Q: What does HSE06 give for Ca3Zr2O7 (Cmcm)?
A: The computed band gap E_g is 5.0 eV.